hexagonal GeNi₃SiTi [P-6m2] by r²SCAN → volume of the unit cell (Z = 1) 74.63 Å³
orthorhombic Cl₃In₂Na [Immm] by LAK → cell volume 358.9 Å³, number of atoms in the cell 12, volume per atom 29.91 Å³
tetragonal zinc metaborate [I4/m] by GGA-PBEsol → volume of the unit cell (14 atoms) 135.2 Å³, volume per atom 9.658 Å³
hexagonal GePt₄Sn [P-6m2] by r²SCAN → conventional cell volume 97.88 Å³, number of atoms in the cell 6, volume per atom 16.31 Å³
hexagonal Gd₂HgSi₃ [P6/mmm] by PBE+U → unit cell volume 253.3 Å³, number of atoms in the cell 12
fluorite zirconium(IV) oxide by AM05 → cell volume 130.0 Å³, number of formula units Z 4, volume per atom 10.83 Å³
TiSSe [P-3m1] by PBE+D3(BJ) → conventional cell volume (6 atoms) 115.2 Å³
tetragonal HfNb₃P₂ [I4mm] by GGA-PBEsol → cell volume (Z = 2) 192.7 Å³
Au2Al3Si5 [P2/c] by r²SCAN → unit cell volume 1544 Å³, number of atoms in the cell 80
LaIr2Ga2 [I4/mmm] by r²SCAN → volume of the conventional unit cell 188.3 Å³, number of atoms in the cell 10
cubic Cs₂F₆LaLi [Fm-3m] by DFT-LDA → conventional cell volume (Z = 4) 659.2 Å³
orthorhombic BaFe₂Ga₅ [Immm] by GGA-PBEsol → cell volume V (Z = 2) 290.6 Å³